DFT results

Formula; Space group; Method; Vibrational contribution to the entropy at 50 K [J/(mol K)]; Vibrational contribution to the entropy at 100 K [J/(mol K)]; Vibrational contribution to the entropy at 200 K [J/(mol K)]; Vibrational contribution to the entropy at 298 K [J/(mol K)]; Vibrational contribution to the entropy at 600 K [J/(mol K)]; Vibrational contribution to the entropy at 1000 K [J/(mol K)]; experiment
rhombohedral Ti₂MnGeO₆; R3; r2SCAN+U; 13; 50; 133; 205; 358; 480; -
monoclinic CdBiSe₂I; C2/m; r2SCAN+rVV10; 50.0; 110.5; 188.0; 236.0; 322.0; 385.5; -
orthorhombic Zn₂BaSi₂O₇; Cmcm; r2SCAN meta-GGA; 24; 73; 166; 241; 410; 552; -
orthorhombic CdHg₂Se₂S; Cmc2₁; r2SCAN+rVV10; 73.8; 136.8; 223.8; 279.6; 382.2; 457.8; -
orthorhombic Ga; Cmcm; r2SCAN meta-GGA; 9.6; 21.5; 37.0; 46.6; 63.8; 76.5; Ga (orthorhombic, Cmce): standard entropy 40.9 J/(mol K) (298 K)
BaSrMgTeO6; F-43m; r2SCAN meta-GGA; 16; 60; 148; 220; 372; 494; -
trigonal MgCa₂BaSi₂O₈; P3̄; r2SCAN meta-GGA; 17; 64; 171; 262; 462; 629; -
rhombohedral ZnMgTeSe; R3m; r2SCAN+rVV10; 21.6; 56.0; 110.0; 146.4; 214.0; 264.4; -
HgBeTe2; Pna21; r2SCAN+rVV10; 33.6; 71.2; 122.8; 158.0; 224.0; 274.0; -
monoclinic ULi₂Br₆; C2/m; r2SCAN+U; 88.2; 189.0; 323.1; 407.7; 561.6; 675.9; -
La6FeGe2S14; P3; r2SCAN meta-GGA; 76; 242; 527; 729; 1113; 1403; -
monoclinic VCrSrO₅; C2/c; r2SCAN+U; 9.6; 37.6; 100.0; 154.4; 271.2; 368.0; -